At the DFT-PBEsol level, Ta4NbW (P4/mmm) shows a volume of the unit cell of 103.4 Å³ and a number of formula units Z of 1.